CaO(100)/ZnO(10-10) was studied in r2SCAN+rVV10 with HSE06 band edges, where its VBO (film − the substrate) equals 0.106 eV and its CBO (film − the substrate) equals 2.90 eV.
Within r2SCAN+rVV10 with dielectric-dependent hybrid r2SCAN band edges, Si(110)/cubic ZnS(110) is found to have a VBO (film − the substrate) of 2.01 eV. In experiments on the interface of Si with ZnS, the valence band offset is 1.7 eV (in size, (001) face, Si(001) substrate).
ScAlN2(100) [wurtzite (11-20)]/MgMoN2(0001) was studied in r2SCAN+rVV10 with HSE06 band edges, where its VBO (film − the substrate) equals -1.67 eV and its CBO (film − the substrate) equals 1.26 eV.
Within r2SCAN+rVV10 with HSE06 band edges, NaI(100)/Si(110), coincidence cell 3 is found to have a VBO (film − the substrate) of -1.86 eV and a CBO (film − the substrate) of 1.49 eV.
Within r2SCAN+rVV10 with HSE06 band edges, AgAlS2(110)/HfS2(0001) is found to have a VBO (film − the substrate) of -0.07 eV and a CBO (film − the substrate) of 1.27 eV.
Within r2SCAN+rVV10 with HSE06 band edges, SiO2(101) [P4_32_12]/YNiBi(110) is found to have a VBO (film − the substrate) of -4.66 eV and a CBO (film − the substrate) of 2.71 eV.
BaTe(100)/Pd3P2S8(0001) was studied in r2SCAN+rVV10 with HSE06 band edges, where its VBO (film − the substrate) equals 2.10 eV and its CBO (film − the substrate) equals 1.62 eV.
Within r2SCAN+rVV10 with HSE06 band edges, TiO2(112) [I4_1/amd]/GaP(110), coincidence cell 2 is found to have a VBO (film − the substrate) of -3.01 eV and a CBO (film − the substrate) of -1.63 eV.